First-principles data

We ran r2SCAN on GdAu2In [Fm-3m] and found that its Gd 5d projected DOS at the Fermi level (states/eV per Gd atom) is 0.68, its Gd 4f projected DOS at the Fermi level (states/eV per Gd atom) is 0.035, its Au 5d projected DOS at the Fermi level (states/eV per Au atom) is 0.086, its In 5s projected DOS at the Fermi level (states/eV per In atom) is 0.030 and its In 5p projected DOS at the Fermi level (states/eV per In atom) is 0.51.